Simulation summary

[r²SCAN] cubic Sr4MgRu3O12 (Im-3m): density of electronic states at εF = 0.078 per eV per atom
[r²SCAN] cubic Ni8PdS8 (Fm-3m): density of electronic states at εF = 0.90 per eV per atom
[r²SCAN] orthorhombic Li2NbO3 (Immm): density of electronic states at εF = 0.22 per eV per atom
[r²SCAN] Ti2Fe2Ir2InGa (P-4m2): density of electronic states at εF = 0.34 per eV per atom